Simulation summary

Mg$_2$Cd$_4$SeS$_3$Te$_2$ (space group P1) was studied in PBEsol, where its mean distance from Se to its 4 nearest neighbours equals 2.618 Å.